First-principles data

Q: What does r2SCAN meta-GGA give for AlCdAgTe$_3$ (310) (space group No. 20)?
A: The surface energy γ is 0.31 J m-2.

Task: estimate the r2SCAN+U result for the (100) surface of MnSc2O4 (space group Fd-3m) (another cut).
Answer: surface energy γ 1.30 J m-2

Task: estimate the EAM (force field) result for Ni$_5$Fe$_4$ (100) (space group No. 139) (11.3-Å-thick slab).
Answer: surface energy γ 2.00 J m-2

Task: estimate the r2SCAN meta-GGA result for the (131) surface of RbGd2CuTe4 (space group Cmcm).
Answer: surface energy γ 0.40 J m-2